First-principles data

| Compound | Space group | Functional | Intraband plasma frequency [eV] | rms electron group velocity at E_F [×10⁵ m/s] | ρ_0 × λ [×10⁻¹⁶ Ω m²] | Lowest Drude plasma frequency [eV] | ω_p,max [eV] | Resistivity × MFP along the best axis [×10⁻¹⁶ Ω m²] |
|---|---|---|---|---|---|---|---|---|
| tetragonal Ni4Ca2GeSb3 | P-4m2 | r2SCAN | 4.52 | 5.29 | 13.2 | 3.66 | 4.89 | 11.4 |